Calculated properties

Te4 Zr5 [I4/m] was studied in r2SCAN, where its 11 component of the elastic stiffness tensor in Voigt notation equals 107 GPa, its 12 component of the elastic stiffness tensor in Voigt notation equals 60.8 GPa, its 13 component of the elastic stiffness tensor in Voigt notation equals 49.2 GPa, its 33 component of the elastic stiffness tensor in Voigt notation equals 120 GPa, its 44 component of the elastic stiffness tensor in Voigt notation equals 47.5 GPa and its 66 component of the elastic stiffness tensor in Voigt notation equals 31.0 GPa.